amorphous Al2SiO5, Nb on Al's site by HSE06 (remark: this method failed its lab check; a learned potential made the glass; HSE06 spreads holes too much in silica) => standard deviation over sites of the transition level above valence band (+2/+1) 0.45 eV, standard deviation over sites of the transition level above valence band (+1/0) 0.43 eV, standard deviation over sites of the transition level above valence band (0/-1) 0.60 eV, standard deviation over sites of the transition level above valence band (+1/-1) 0.38 eV
Al4GeO4 [Cmc21] by r²SCAN => energy of formation -2.34 eV/atom
Rb2SbO(OH)5 [P-1] by r²SCAN => electron density of states mass 0.48 m_e, effective density of conduction states at 300 K 8.3e+18 per cm³, distance to the next conduction band 1.55 eV, hole mass 16 m_e, hole density of states mass 14 m_e, effective density of valence states at 300 K 1.4e+21 per cm³
Ga2Al2N3P [P3m1] by SevenNet-l3i5 (machine-learned potential) => volume 12.7 Å³/atom
ordered Ca2Si0.5Ge0.5O4 [Cmmm] by PBE0 (remark: doubtful: it includes the strain energy of another functional's geometry) => energy of mixing from Ca2SiO4 and Ca2GeO4 in the I4/mmm structure 0.796 meV/atom
AlB2-type VB2 [P6/mmm], at 600 K by r²SCAN (remark: metallic, and in good metals electrons carry most of the heat; by r2SCAN, their part is 91 W/(m K) at 300 K; the lattice part leaves out scattering by electrons, so may be too high) => lattice thermal conductivity 41 W/(m K), isotopically pure lattice thermal conductivity 42 W/(m K), lattice thermal conductivity in 100 nm grains 22 W/(m K), lattice thermal diffusivity 8.9 mm²/s, isochoric heat capacity 4.57 MJ/(m³ K), heat capacity weighted anharmonic linewidth percent of frequency 0.92
TaO2(100) deposited on Bi4Si3O12(110) by r²SCAN+rVV10 => shortest distance across 1.92 Å
WC-type zirconium monosulfide by r²SCAN => absorption of a small sphere in water (400 to 700 nm) 13 μm²/μm³, absorption of a small sphere in water (700 to 1350 nm) 2.9 μm²/μm³
Sc3InS6 [I41/amd] by HSE06 => theoretical band gap with spin-orbit coupling 1.84 eV, density 3.19 g/cm³, energy above competing phases 6 meV/atom
CaTlBr3, substitutional In on the Ca site (InCa) in a sheet, 1 out of 6 by HSE06 => ionization energy 5.03 eV
CaEuPBr [R3m] by r²SCAN+rVV10 => permittivity at 633 nm (ε1) 7.0, permittivity at 633 nm (ε2) 1.3
TaPd [P4/nmm], (001) surface by r²SCAN => surface energy 1.95 J/m2